* NbV2O6 [Pc]: r2SCAN+U M_tot 3.00 μB per formula unit
* RaCu2O4 [Cmmm]: r2SCAN M_tot 0.00 μB per formula unit
* CoNi₂Ga [P4/mmm]: HSE06 M_tot 2.85 μB per formula unit
* CaHgZn [P6̄m2]: r2SCAN M_tot 0.00 μB per formula unit
* rhombohedral BiFeO3 [R3c]: r2SCAN (remark: not the ground state) M_tot 5.00 μB per formula unit
* Rh₉Te₁₆ [P2/m]: r2SCAN+rVV10 M_tot 0.00 μB per formula unit
* Mg₃IrO₆ [R3̄]: r2SCAN M_tot 0.00 μB per formula unit
* LiOsWO₆ [R3]: r2SCAN M_tot 0.00 μB per formula unit
* Eu₂BiFeO₇ [Imma]: r2SCAN+U M_tot 17.00 μB per formula unit
* AuFeClBr₃ [P1]: r2SCAN M_tot 0.00 μB per formula unit
* Hf2ZrCo3 [P4/mmm]: N12 (remark: doubtful) M_tot 1.32 μB per formula unit
* Hf₃CrN₄ [R3̄m]: WC (remark: another spin order may be lower) M_tot 1.88 μB per formula unit
* Al5Sb4P [Cmc21]: r2SCAN+rVV10 M_tot 0.00 μB per formula unit
* MnGe2Se4 [P21/m]: r2SCAN+rVV10 M_tot 0.00 μB per formula unit
* Sc6CoSb2 [P-62m]: r2SCAN M_tot 3.32 μB per formula unit
* LiTlCr4O9 [C2/m]: r2SCAN (remark: another spin order may be lower) M_tot 8.00 μB per formula unit
* LuScPd [I4₁/amd]: r2SCAN M_tot 0.00 μB per formula unit
* HfMnCu₄Ga₂ [P4/mmm]: r2SCAN (remark: another spin order may be lower) M_tot 4.12 μB per formula unit
* Mn₂Pt₅Zn [Pbam]: r2SCAN M_tot 8.9 μB per formula unit
* Ti₅Fe₂C₅Sb [P4/mmm]: PBEsol M_tot 0.00 μB per formula unit
* galaxite (MnAl₂O₄): AM05 (remark: in its own antiferromagnetic order) M_tot 0.00 μB per formula unit
* LaGe [Pnma]: r2SCAN (remark: the magnetic order is undecided) M_tot 0.00 μB per formula unit
* Co₂Pt₂PdNi [C2/m]: PBE (remark: another spin order may be lower) M_tot 5.59 μB per formula unit
* Na3Mg3Hf7TaN14 [R3]: PBEsol M_tot 0.00 μB per formula unit